First-principles data

Crystal, Space group, System, Method, Magnetic moment per atom [μ_B/atom]
intermetallic GdIrAl2, Cmcm, -, r²SCAN, 1.9
Ba2CrTaS6, R-3m, -, r²SCAN, 0.0
lanthanum cobalt zirconium nitride LaCoZr2N4, Cmcm, -, r²SCAN, 0.0
intermetallic RuAgCo, Pmm2, in the unit cell of RuIrCo, r²SCAN, 0.7